{"compound": "Ba2CuCl6", "space_group": "P21/c", "method": "r2SCAN+U+rVV10", "E_hull [meV atom⁻¹]": 10, "crystal density [g/cm³]": 3.74}
{"compound": "Sr2Sb2Se5", "space_group": "Ima2", "method": "r2SCAN+rVV10", "mh* along b [m0]": 0.083, "hole mass parallel to the c-axis [m0]": 0.16, "hole effective mass along a [m0]": 0.21}
{"compound": "Cd2Cs3Se6V", "space_group": "C2/c, No. 15", "method": "r2SCAN", "crystal density [g/cm³]": 4.35, "E_hull (compound itself excluded from the hull) [meV atom⁻¹]": 60, "atomisation energy per atom [eV atom⁻¹]": 3.08}
{"compound": "Cu2S3SeSnZn", "space_group": "P1, No. 1", "method": "r2SCAN", "hole mass 44° off the ab-plane normal [m0]": 0.41, "hole mass mh at 21° off the b-axis [m0]": 0.97, "hole eff. mass (14° from bc-plane normal) [m0]": 1.6}
{"compound": "LiNb2O5", "space_group": "Cmcm, No. 63", "method": "r2SCAN", "B0 [GPa]": 133}
{"compound": "Fe3O14P4Pb", "space_group": "P21/c, No. 14", "method": "r2SCAN+U", "highest spin moment in any atom-centred sphere [μB]": 3.50, "avg. spin splitting (VBM − 1 eV to VBM) [eV]": 0.006, "splitting between spin-up and spin-down bands averaged over the bottom 1 eV of empty states [eV]": 0.013, "relative energy of the lowest-lying non-altermagnetic spin structure (lowest altermagnet taken as zero) [meV per magnetic atom]": 0.4}
{"compound": "C7H9ClN4O2", "space_group": "P-1", "method": "r2SCAN+rVV10", "single-crystal elastic constant C44 [GPa]": 4.3, "single-crystal elastic constant C55 [GPa]": 9.8, "single-crystal elastic constant C66 [GPa]": 7.2, "single-crystal elastic constant C14 [GPa]": 1.3, "single-crystal elastic constant C15 [GPa]": 1.9, "single-crystal elastic constant C16 [GPa]": 3.5}
{"compound": "Se4Sn2Ti", "space_group": "Pbam, No. 55", "method": "r2SCAN+rVV10", "mean atomic volume [A^3/atom]": 27}
{"compound": "In2O5Ti", "space_group": "Cmcm, No. 63", "method": "r2SCAN", "average In vibrational frequency ωav [cm^-1]": 175, "average Ti vibrational frequency ωav [cm^-1]": 305, "average O vibrational frequency ωav [cm^-1]": 422}
{"compound": "C6H38B2MgN18", "space_group": "R-3, No. 148", "method": "r2SCAN+rVV10", "principal EFG component Vzz at the Mg site [×10²¹ V/m²]": -0.111, "quadrupole asymmetry parameter for magnesium": 0.00, "magnitude of e²qQ/h at the Mg site [MHz]": 0.535, "Mg NQR frequency ν_NQR (highest line) [MHz]": 0.160, "principal EFG component Vzz at the B site [×10²¹ V/m²]": -0.29, "quadrupole asymmetry parameter for boron": 0.00}
{"compound": "LuN3Zn3", "space_group": "P63/mmc, No. 194", "method": "HSE06", "high-frequency dielectric constant ε∞": 6.63, "lowest zone-center optical phonon frequency [cm^-1]": 48, "highest phonon frequency at Γ with the non-analytical term correction [cm^-1]": 632}
{"compound": "C2InNb4Zn", "space_group": "P-6m2, No. 187", "method": "r2SCAN", "real part of the dielectric function at 633 nm": 5.2, "ε″(633 nm)": 17}
{"compound": "Ca2GeO4", "space_group": "P21/c, No. 14", "method": "r2SCAN+SOC", "magnitude of the valence-band spin splitting [meV]": 0.00, "spin-splitting parameter α of the valence band [eV Å]": 0.00, "SOC-induced conduction-band spin splitting [meV]": 0.00, "k-linear conduction-band spin-splitting coefficient [eV Å]": 0.00}
{"compound": "Cs2FeLi3O4", "space_group": "Ibam, No. 72", "method": "r2SCAN+U shifted to the HSE06 gap", "n (E ∥ a, λ = 589 nm)": 1.85, "index of refraction along b at a wavelength of 589 nm": 1.85, "refractive index along the c axis at 589 nm": 1.82}
{"compound": "Bi4O4Se3", "space_group": "Amm2, No. 38", "system": "In_Bi center", "method": "the study of a defect (r2SCAN, along one configuration coordinate)", "full width at half height of the defect luminescence band at 300 K [eV]": 0.46, "defect Huang-Rhys factor S": 20.7}
{"compound": "ClHOSr", "space_group": "P63mc, No. 186", "system": "n-type carriers", "method": "r2SCAN+SOC", "maximum power factor divided by relaxation time at 300 K [×10¹⁰ W/(m K² s)]": 2.7, "maximum power factor divided by relaxation time at 600 K [×10¹⁰ W/(m K² s)]": 7.2, "maximum power factor divided by relaxation time at 900 K [×10¹⁰ W/(m K² s)]": 14}
{"compound": "As7Ga6In", "space_group": "R3m, No. 160", "method": "r2SCAN", "mean atomic volume [A^3/atom]": 24}
{"compound": "Sc3NiAl2", "space_group": "P4/mmm", "method": "r2SCAN", "formation enthalpy [eV atom⁻¹]": -0.5}
{"compound": "MnO8Sb2Sn", "space_group": "Cmmm, No. 65", "method": "r2SCAN", "mean atomic volume [A^3/atom]": 12}
{"compound": "Ca3F2Sn", "space_group": "Cmcm, No. 63", "system": "+1.6% (001) biaxial strain", "method": "PBEsol", "remark": "doubtful", "static relative permittivity": 25}
{"compound": "Ba4Sr4Ca5", "space_group": "I4/m", "method": "r2SCAN", "NN Ca–Ca separation [Å]": 3.87, "distance between the nearest barium and calcium atoms [Å]": 4.09, "distance between the nearest strontium and calcium atoms [Å]": 4.11}
{"compound": "Rb4NaCd3F12", "space_group": "Im-3m", "method": "r2SCAN", "Rb 4p orbital occupancy per atom": 6.0, "normalized first moment of the occupied Rb 4p projected density of states about EF [eV]": -7.82, "Cd 4d orbital occupancy per atom": 9.9, "normalized first moment of the occupied Cd 4d projected density of states about EF [eV]": -5.39, "F 2p orbital occupancy per atom": 5.8, "normalized first moment of the occupied F 2p projected density of states about EF [eV]": -1.78}
{"compound": "Ca3Ir8B6", "space_group": "Fmmm", "method": "r2SCAN", "lightness in the CIE L*a*b* color space": 74, "CIE a*": 2, "color parameter b*": 4, "CIE 1976 a,b chroma": 4}
{"compound": "Ni2SbTe2", "space_group": "P63/mmc", "system": "Ni migration by the interstitial mechanism, path: the easiest", "method": "r2SCAN+rVV10 on a learned potential's paths", "Em [eV]": 1.11}
{"compound": "Sc3Ti2Ge3", "space_group": "P63/mcm", "system": "(0001) surface", "method": "r2SCAN", "remark": "on (0001), next to Ti", "dissociative adsorption barrier of gas-phase CH4 (r2SCAN) [eV]": 0.44, "dissociation barrier of adsorbed CH4 (r2SCAN) [eV]": 0.80, "r2SCAN saddle-point energy for CH4 dissociation [eV]": 0.44}
{"compound": "Y3Ag4Ga4", "space_group": "Immm", "method": "r2SCAN", "lightness in the CIE L*a*b* color space": 74, "CIE a*": 5, "color parameter b*": 7, "CIE 1976 a,b chroma": 9}
{"compound": "AsGa5N2P2", "space_group": "R3m, No. 160", "method": "AM05", "mean atomic volume [A^3/atom]": 17}
{"compound": "PtRb2Te2", "space_group": "Immm, No. 71", "method": "r2SCAN+rVV10", "mean on-site force constant Φii of Rb [N/m]": 28, "mean on-site force constant Φii of Pt [N/m]": 162, "mean on-site force constant Φii of Te [N/m]": 109}
{"compound": "Rb2CuAlP2", "space_group": "Ibam", "method": "r2SCAN+rVV10", "E_hull [meV atom⁻¹]": 58, "atomisation energy per atom [eV atom⁻¹]": 3.30, "crystal density [g/cm³]": 3.89}
{"compound": "C4F2InS2", "space_group": "P-1, No. 2", "method": "rMS-RPBEl", "density of states N(E) averaged over approximately EF ± 0.4 eV [states/eV per atom]": 0.103}
{"compound": "Ti5Si3(10-11)/Si(001) contact with Al dopant atoms on interfacial Si sites", "system": "areal density 1.69 × 10¹⁴ cm⁻²", "method": "HSE06", "remark": "another sort of site lies lower; a nearly equal site gives another shift; the contact is strongly strained; the reference site may not be converged; an idealized interface; the same calculation in r2SCAN failed its lab check", "ΔE_seg (bulk Si → interface) [eV]": -1.49, "energy to transfer the dopant from the Ti5Si3 interior to the interface [eV]": -1.87, "E(impurity in Ti5Si3) − E(impurity in Si) [eV]": 0.38}
{"compound": "AgO8RuS2", "space_group": "C2/m, No. 12", "system": "at T = 300 K", "method": "r2SCAN", "ω at 50% κph accumulation [cm^-1]": 111, "ω at 90% κph accumulation [cm^-1]": 377}